Calculated properties

formula  symmetry  method  ΔHf [eV per atom]
monoclinic PbMoCl6  C2/c  r2SCAN+U+rVV10  -1.19
ThHg2Sn  Fm-3m  r²SCAN  -0.23
tetragonal TiRh6Ga  P4/mmm  r²SCAN  -0.51
orthorhombic ScFeRh2Sb2  Pmn21  r²SCAN  -0.66